Computed values

silicon magnesium oxynitride glass (Si0.53Mg0.47O0.749N0.521) was studied in r2SCAN+rVV10 (remark: a learned potential made the glass; this method failed its lab check; its conductivities tend to be low), where its thermal conductivity (Allen-Feldman, 600 K) equals 1.44 W/mK. tetragonal Ca2CoSi2O7 [P-421m] was studied in r2SCAN+U, where its bulk modulus B equals 97 GPa. Within r2SCAN meta-GGA, a trigonal ordered Hf0.5Zr1.5N(10-11) slab [P-3m1] is found to have a surface energy of 1.90 J m-2. Within r2SCAN meta-GGA, tetragonal Y2TiIr4P3 [P-4m2] is found to have an imaginary part of the interband dielectric function at 0.5 eV of 28, an imaginary part of the interband dielectric function at 0.75 eV of 28, an imaginary part of the interband dielectric function at 1 eV of 16, an imaginary part of the interband dielectric function at 1.25 eV of 13, an imaginary part of the interband dielectric function at 1.5 eV of 13 and an imaginary part of the interband dielectric function at 2 eV of 10. Within r2SCAN meta-GGA, orthorhombic Bi2InTaO7 [Imma] is found to have a ratio of bulk modulus to shear modulus of 2.21, a longitudinal speed of sound of 5.38 km/s, a transverse elastic wave velocity v_t of 2.86 km/s, a mean sound speed of 3.19 km/s, a Debye temperature of 396 K and a minimum phonon thermal conductivity of 1.1 W/mK. In6AsSb5 [Pmm2] was studied in PET-MAD-S 1.6 (machine-learned potential), where its lowest optical phonon frequency at Γ (imaginary shown as negative) equals 33.02 cm-1, its directionally averaged lattice thermal conductivity κ_L at room temperature equals 9.880 W/mK and its average κ_L at room temperature (isotopically pure) equals 9.914 W/mK. Within r2SCAN+U, rhombohedral FeAlF6 [R-3] (300 K) is found to have a phonon frequency below which 50% of the heat is carried of 91 cm-1 and a phonon frequency below which 90% of the heat is carried of 272 cm-1. Within r2SCAN meta-GGA, orthorhombic TbCoSi [Pnma] is found to have a DOS at the Fermi level of 0.58 per eV per atom.